Simulation summary

Within DFT-r2SCAN, ordered Hf<sub>0.75</sub>Zr<sub>0.25</sub>Co<sub>2</sub> (space group R3m) is found to have an energy above the convex hull of 32 meV per atom, a cohesive energy per atom of 5.48 eV per atom, a D(E<sub>F</sub>) of 0.46 per eV per atom, a γ<sub>band</sub> of 3.27 mJ/(mol K²), a crystal density of 11.08 g cm⁻³ and a SOC-corrected formation energy of -0.264 eV per atom.
Fe5Co2 (space group C2/m) was studied in DFT-r2SCAN, where its energy above the convex hull equals 29 meV per atom, its cohesive energy per atom equals 4.80 eV per atom, its D(E<sub>F</sub>) equals 0.38 per eV per atom, its γ<sub>band</sub> equals 6.23 mJ/(mol K²) and its crystal density equals 8.21 g cm⁻³.
Y3InC3 (space group Pmma) was studied in DFT-r2SCAN, where its energy above the convex hull equals 21 meV per atom, its cohesive energy per atom equals 5.89 eV per atom, its D(E<sub>F</sub>) equals 0.28 per eV per atom, its γ<sub>band</sub> equals 4.69 mJ/(mol K²) and its crystal density equals 5.29 g cm⁻³.
The (100) facet of Ti<sub>2</sub>ZnSn (space group I4/mmm) (4.0 Å slab) was studied in PBEsol+DMFT, where its linear specific heat coefficient γ equals 55.60 mJ/(mol K²).
CeMnO<sub>4</sub> (space group I-4m2) was studied in r2SCAN+U, where its energy above the convex hull equals 312 meV per atom, its D(E<sub>F</sub>) equals 0.05 per eV per atom, its γ<sub>band</sub> equals 0.78 mJ/(mol K²) and its crystal density equals 5.08 g cm⁻³.
ZnAl<sub>4</sub>S<sub>7</sub> (space group Pmn2<sub>1</sub>) was studied in r2SCAN+rVV10, where its C<sub>v</sub>(50 K) equals 59 J/(mol K), its C<sub>v</sub>(100 K) equals 127 J/(mol K), its C<sub>v</sub>(200 K) equals 214 J/(mol K), its C<sub>v</sub>(298 K) equals 252 J/(mol K), its C<sub>v</sub>(600 K) equals 286 J/(mol K) and its C<sub>v</sub>(1000 K) equals 294 J/(mol K).
Cu<sub>2</sub>Sn (space group Fd-3m) was studied in DFT-r2SCAN, where its energy above the convex hull equals 109 meV per atom, its cohesive energy per atom equals 3.57 eV per atom, its D(E<sub>F</sub>) equals 0.32 per eV per atom, its γ<sub>band</sub> equals 2.28 mJ/(mol K²), its crystal density equals 8.87 g cm⁻³ and its SOC-corrected formation energy equals 0.113 eV per atom.
MoCo4Ni15 (space group P4/mmm) was studied in DFT-r2SCAN, where its energy above the convex hull equals 45 meV per atom, its cohesive energy per atom equals 4.69 eV per atom, its D(E<sub>F</sub>) equals 1.13 per eV per atom, its γ<sub>band</sub> equals 53.2 mJ/(mol K²) and its crystal density equals 9.27 g cm⁻³.